MgCr2VO6 [R3] was studied in PBE, where its unit cell volume (hexagonal axes) equals 297.0 Å³, its number of formula units Z equals 3 and its volume per atom equals 9.900 Å³.

Within LDA, CoC$_{4}$N$_{2}$H$_{4}$Br$_{2}$ [Cmmm, orthorhombic] (remark: doubtful) is found to have a unit cell volume (Z = 2) of 285.1 Å³.